When Y2Sc5Ni3 (Cmc21) is calculated with DFT (r2SCAN), the mean Bader effective charge QB of Y is 1.31 e, the mean Bader effective charge QB of Sc is 1.03 e and the mean Bader effective charge QB of Ni is -2.59 e.

We ran hybrid DFT (HSE06) on PtVTe₄ (C2/m, no. 12) and found that its calculated band gap is 0.00 eV.